HfSnCl6 in P-31c | r²SCAN+rVV10 | energy separation between the two highest valence bands 0.00 eV
stannite Cu2ZnGeS4 in I-42m | r²SCAN+SOC (remark: The undoped crystal's own electrons and holes change the coefficient by 10 μV/K or more up to 10¹⁹ per cm³ at 900 K, and the second set's often at heavier doping and lower temperature too. Those values hang on the gap, and on giving electrons and holes the same relaxation time. r2SCAN usually makes a gap too narrow. HSE06 gives these bands a gap of 1.64 eV) | ratio of a-axis electrical conductivity to relaxation time at 600 K without doping 0.0029 ×10¹⁸ per Ω m s | ratio of a-axis electrical conductivity to relaxation time at 900 K without doping 0.070 ×10¹⁸ per Ω m s | undoped electrical conductivity over relaxation time along the c axis at 600 K 0.0025 ×10¹⁸ per Ω m s | undoped electrical conductivity over relaxation time along the c axis at 900 K 0.056 ×10¹⁸ per Ω m s
1L tungsten diselenide/amorphous Sc0.8Zr0.2O1.6 interface | r²SCAN with hybrid band edges (remark: a learned potential made the glass; this method failed its lab check) | conduction-edge offset (barrier for electrons) 1.737 eV | valence-edge offset (barrier for holes) 2.249 eV
Eu2Pt3Si5 in Ibam | r2SCAN meta-GGA | net magnetic moment μ 0.00 Bohr magnetons per atom
MnPt3Sb8 in R-3 | r2SCAN meta-GGA | V/N 23.2 A^3/atom
Pd9Au2In in P4/mmm | r2SCAN meta-GGA | shear modulus μ 44.6 GPa | Young's modulus of elasticity 123 GPa | ν 0.38 | mass density 13 g/cm3 | bulk modulus under hydrostatic loading 172 GPa | universal anisotropic index 1.5
CrSnSbO6 in P42nm | r²SCAN+U | n-type DOS effective mass 0.35 m₀ | N_C (300 K) 5.1e+18 cm^-3 | ΔE to next CB (same spin) 0.96 eV | effective mass of a hole (m*_h) 15 m₀ | valence-band density-of-states effective mass 13 m₀ | valence-band effective DOS at 300 K 1.1e+21 cm^-3
Ca3Au4Al2 in C2/m | r2SCAN meta-GGA | intraband plasma frequency 3.98 eV | v_F,rms 5.18 ×10⁵ m/s | product of electrical resistivity ρ and carrier mean free path λ 18.0 ×10⁻¹⁶ Ω m² | min. plasma freq. 3.19 eV | ω_p,max 4.84 eV | ρλ product along the best axis 12.1 ×10⁻¹⁶ Ω m²
WN (tungsten mononitride) in Pnma | mBEEF | electronic DOS in a window of about ±0.2 eV centered on the Fermi energy 0.409 states/eV per atom
Hg4CdS5 in P3m1 | r²SCAN+SOC (remark: The undoped crystal's own electrons and holes change the coefficient by 10 μV/K or more up to 10¹⁹ per cm³ at 300 K, up to 10²⁰ at 600 K and up to 10²⁰ at 900 K, and the second set's often at heavier doping and lower temperature too. Those values, of which some even have their sign reversed, hang on the gap, and on giving electrons and holes the same relaxation time. r2SCAN usually makes a gap too narrow) | undoped Seebeck coefficient α at 300 K (scattering rate ∝ DOS) -84 μV/K | undoped Seebeck coefficient α at 600 K (scattering rate ∝ DOS) -51 μV/K | undoped Seebeck coefficient α at 900 K (scattering rate ∝ DOS) -40 μV/K
P4mm PbTiO3(210) on Pca21 PtGeSe(010) | r²SCAN+rVV10 | work of separation 0.80 J m-2 | d_min (film–substrate) 2.15 Å | interface dipole barrier -0.39 eV
PbSi3CGe3 in Pmm2 | MACE-MPA-0 (machine-learned potential) | lowest optical phonon frequency at Γ (imaginary shown as negative) 52.96 cm^-1
K2CrH2F8 in P21/c | r²SCAN+U | ratio of bulk to shear moduli (K/G) 1.58 | v_l 3.65 km s⁻¹ | transverse sound velocity 2.14 km s⁻¹ | average sound velocity 2.37 km s⁻¹ | Debye temperature (Θ_D) 296 K | lower limit of lattice thermal conductivity 0.78 W/(m K)
LaMnB4 in Pbam | r2SCAN meta-GGA | magnitude of the Mn quadrupole coupling constant 33.8 MHz | highest Mn NQR frequency 9.77 MHz
CrPt6In in P4/mmm, copper at the chromium position (CuCr), 1 out of 4 | HSEsol (remark: doubtful) | net spin magnetisation per cell 11.78 μB
Sc2GeO5 in C2/c | GW (G0W0 from r²SCAN) | calculated bandgap energy 7.12 eV